Computed values

Boltzmann equation in PET-MAD, on a structure that the potential relaxed and DFT didn't gives Ga₃KP₄Zn [R3m] (temperature: 300) a share of the lattice thermal conductivity that is tunnelling between modes at 300 K by the Boltzmann equation in a learned potential of 1.20 %, a share of the heat-carrying phonons' scattering that is by four-phonon collisions at 300 K by the Boltzmann equation in a learned potential of 17.1 %, a free path beyond which half of the heat is carried at 300 K by the Boltzmann equation in a learned potential of 30.6 nm, a lattice thermal conductivity along a at 300 K by the Boltzmann equation in a learned potential of 11.18 W/(m K), a lattice thermal conductivity along b at 300 K by the Boltzmann equation in a learned potential of 11.18 W/(m K) and a lattice thermal conductivity along c at 300 K by the Boltzmann equation in a learned potential of 1.71 W/(m K). r2SCAN+rVV10 with HSE06 band edges predicts that hexagonal BaAgP(101̄0) grown on tetragonal AcOBr(001) has a valence offset (film less substrate) of 4.28 eV and a conduction offset (film less substrate) of -0.17 eV.